Calculated properties

With MS2, we obtain for L12 ScAl$_3$ a mean density of states in a window of roughly ±0.4 eV centred on E$_F$ of 0.311 states/eV per atom.

Calculations on TaTi$_2$B$_6$ in R-3m, no. 166 with DFT-LDA yield a mean density of states in a window of roughly ±0.4 eV centred on E$_F$ of 0.214 states/eV per atom.

Calculations on HfSiO in P4/nmm, no. 129 with DFT (PBE) yield a mean density of states in a window of roughly ±0.4 eV centred on E$_F$ of 0.188 states/eV per atom.

Calculations on β-tin Si with LAK yield a mean density of states in a window of roughly ±0.4 eV centred on E$_F$ of 0.353 states/eV per atom.